Simulation summary

Compound; System; Functional; Binding energy per unit area between the two layers [J m⁻²]
S2 W1; atomically thin sheet, parallel bilayer, S-on-S stacking; PBE+D3(BJ); 0.356